{"compound": "Cs5RbPtTe2", "space_group": "Pnma", "system": "(111) surface", "method": "r2SCAN+rVV10", "remark": "may be polar", "surface energy γ [J/m²]": 0.3}
{"compound": "AuOCl", "space_group": "R-3", "system": "at 600 K", "method": "r2SCAN", "a-axis κph within one 100 nm crystallite [W/m·K]": 1.2, "b-axis lattice thermal conductivity of a single 100 nm grain [W/m·K]": 1.2, "lattice thermal conductivity along the c axis within a single 100 nm grain [W/m·K]": 1.2}
{"compound": "Ir5ZnGa4", "space_group": "P4/mmm", "method": "r2SCAN", "compression modulus [GPa]": 245}
{"compound": "NaInSe2 (11-20)", "space_group": "R-3m", "system": "6.0 Å film", "method": "LAK", "valence band maximum below the vacuum level [eV]": 5.0}
{"compound": "In2CCl2", "space_group": "P-3m1", "method": "TM", "mean atomic volume [Å3/atom]": 19}
{"compound": "ReGaSi", "space_group": "P4/nmm", "system": "electron carriers", "method": "HSE06 + SOC", "S at carrier concentration 1e+18 cm⁻³ and T = 600 K [uV/K]": -584, "S at carrier concentration 1e+19 cm⁻³ and T = 600 K [uV/K]": -437, "S at carrier concentration 1e+20 cm⁻³ and T = 600 K [uV/K]": -247, "S at carrier concentration 1e+21 cm⁻³ and T = 600 K [uV/K]": -95}
{"compound": "Ag3WO3F3", "space_group": "R3", "method": "HSE06", "ε_inf": 3.59, "refractive index": 1.90, "birefringence": 0.162, "reflectivity below the band gap": 0.096, "optical polarizability [Å³ per formula unit]": 15.5}
{"compound": "antifluorite dilithium oxide", "method": "LDA", "me* [m_0]": 0.50}
{"compound": "GaAs(110)–Dy interface", "method": "r2SCAN", "interface energy E_int [J/m²]": -5.00}
{"compound": "Zn2PdO4", "space_group": "Imma", "method": "r2SCAN", "root-mean-square displacement of Zn along one axis at 298 K [angstrom]": 0.081, "root-mean-square displacement of Pd along one axis at 298 K [angstrom]": 0.056, "root-mean-square displacement of O along one axis at 298 K [angstrom]": 0.075}
{"compound": "Fm-3m YH2(111) on Aem2 Ta3S2(010)", "method": "r2SCAN+rVV10", "work of separation per unit area [J/m²]": 0.968, "d_min (film–substrate) [angstrom]": 2.56, "Φ(film) − Φ(substrate) [eV]": -1.99}
{"compound": "La2ZnTe", "space_group": "Cmcm", "method": "r2SCAN+rVV10", "La 5d partial density of states at the Fermi level per eV per La atom": 0.85, "La 4f partial density of states at the Fermi level per eV per La atom": 0.11, "Zn 3d partial density of states at the Fermi level per eV per Zn atom": 0.009, "Te 5s partial density of states at the Fermi level per eV per Te atom": 0.008, "Te 5p partial density of states at the Fermi level per eV per Te atom": 0.078}
{"compound": "NbCu7", "space_group": "Fm-3m", "method": "r2SCAN", "E_form [eV atom⁻¹]": 0.2}
{"compound": "Sc12MgCo5 (110)", "space_group": "Immm", "method": "r2SCAN", "surface energy γ [J/m²]": 1.3}
{"compound": "Y2NiSn4", "space_group": "Amm2", "method": "r2SCAN", "mean Bader charge on yttrium atoms [e]": 1.61, "mean Bader charge on nickel atoms [e]": -0.68, "mean Bader charge on tin atoms [e]": -0.64}
{"compound": "Ti5Fe2SiC5", "space_group": "P4/mmm", "system": "double counting: fixed, bands: pbesol, kelvin: 600", "method": "PBEsol+DMFT at 600 K with a fixed double counting", "proportion of states on the magnetic ions at the poorer edge of the DMFT band gap, defined as 0 if the gap is absent or set by a broad band [%]": 0.00}
{"compound": "HfTa2Zr3N6", "space_group": "P-6m2", "method": "HISS", "calculated bandgap [eV]": 0.0}
{"compound": "SbNO", "space_group": "Cc", "system": "-0.5% biaxial strain in the (001) plane", "method": "rev-vdW-DF2", "remark": "doubtful: it relaxed to a cell whose proportions differ from the given one's by over 8%; without LO-TO splitting", "maximum zone-center phonon frequency (no LO-TO splitting) [1/cm]": 739}
{"compound": "AgC12N2H8Cl", "space_group": "C2", "method": "r2SCAN+rVV10 and r2SCAN", "elastic constant C46 [GPa]": -2.6}
{"compound": "Nb3Ru5B2", "space_group": "P4/mbm", "system": "neutral B vacancy (VB), 40-atom cell, from the pure elements", "method": "r2SCAN", "E_form [eV]": 1.9}
{"compound": "Cd2Zn5S5Se2", "space_group": "R3m", "method": "SG4", "me* [m_0]": 0.13}
{"compound": "KSnO2 (010)", "space_group": "P-1", "method": "r2SCAN+rVV10", "valence band maximum below the vacuum level [eV]": 3.6}
{"compound": "La2RuRh3As4", "space_group": "P-4m2", "method": "r2SCAN", "compression modulus [GPa]": 147}
{"compound": "CoBi", "space_group": "P63/mmc", "system": "on the lattice of CoSb", "method": "r2SCAN+rVV10", "DOS near EF (about ±0.2 eV) [states/eV per atom]": 0.592, "Fermi-surface average of vF [10⁵ m/s]": 5.581, "highest spin moment of any atom [μB]": 0.001}
{"compound": "calcium aluminum silicon nitride", "space_group": "P2_1", "method": "r2SCAN", "upper-bound estimate of the polarization reversal barrier Eb [meV atom⁻¹]": 287, "upper bound to the double-well depth of the polar distortion [meV atom⁻¹]": 281, "intrinsic coercive field Ec (upper bound) [MV/cm]": 61.4, "total-energy difference E(nonpolar reference) − E(polar) [meV atom⁻¹]": 287}
{"compound": "Th3P4-type Th3As4", "method": "r2SCAN+rVV10", "Pugh's ratio B/G": 1.82, "longitudinal wave speed cL [km s⁻¹]": 4.38, "transverse wave speed cT [km s⁻¹]": 2.46, "Debye-averaged speed of sound [km s⁻¹]": 2.74, "TD [K]": 279, "minimum lattice contribution to the thermal conductivity [W/m·K]": 0.61}
{"compound": "Zr4CoNiBi2", "space_group": "Pm", "method": "r2SCAN", "N(EF) including spin-orbit coupling [per eV per atom]": 0.61}
{"compound": "CsZnP", "space_group": "P-6m2", "method": "HSE06", "me* [m_0]": 0.21}
{"compound": "Cu4TiSe4", "space_group": "I-42m", "system": "at 300 K", "method": "r2SCAN", "frequency at 50% cumulative lattice thermal conductivity [1/cm]": 28, "frequency at 90% cumulative lattice thermal conductivity [1/cm]": 56}
{"compound": "ZrCoCu2", "space_group": "I4/mmm", "method": "r2SCAN", "nearest-neighbour spacing d(Cu–Cu) [angstrom]": 2.55, "shortest Zr–Co bond length [angstrom]": 2.55}
{"compound": "Cr3SiB4", "space_group": "Pmmm", "method": "r2SCAN", "highest magnetic moment on any atom [μB]": 1.62, "saturation magnetisation μ_0M_s [T]": 0.00, "spin polarization ratio at the Fermi energy (absolute value) [%]": 0.00, "lowest energy among non-FM spin configurations, referenced to FM [meV per magnetic atom]": -45}
{"compound": "BaY4Si5O17", "space_group": "P2_1/m", "method": "r2SCAN", "occupation n_5p per Ba atom": 5.9, "occupied Ba 5p band center relative to the valence band maximum [eV]": -10.33, "occupation n_4d per Y atom": 1.1, "occupied Y 4d band center relative to the valence band maximum [eV]": -2.72, "occupation n_3p per Si atom": 0.9, "occupied Si 3p band center relative to the valence band maximum [eV]": -3.89}